PuCl3 (P63/m) by DFT-r2SCAN => elastic constant (C11) 55.8 GPa, elastic constant (C12) 21.5 GPa, elastic constant (C13) 33.8 GPa, elastic constant (C33) 74.1 GPa, elastic constant (C44) 28.5 GPa